Calculated properties

Crystal & Symmetry & Theory & MLIP-predicted lowest ω_opt(Γ) (< 0 if imaginary) [cm-1] & Highest Γ-point phonon frequency without LO-TO splitting (machine-learning potential) [cm-1] & Lowest cell-doubling zone-boundary phonon frequency (MLIP, imaginary modes shown as negative) [cm-1] & Imaginary soft-mode frequency from an ML potential (most negative value, 0 if none) [cm-1] & Upper limit of the phonon spectrum predicted by an ML potential [cm-1] & Average vibrational frequency calculated with a machine-learned force field [cm-1] \\
\hline
Mg2TaO4 & Pnnm & PET-MAD, harmonic, on a structure that the potential relaxed and DFT didn't & 93 & 793 & 63 & 0 & 793 & 375 \\
BaZn4O5 & Pmn21 & PET-MAD, harmonic, on a structure that the potential relaxed and DFT didn't & 48 & 649 & 27 & 0 & 649 & 289 \\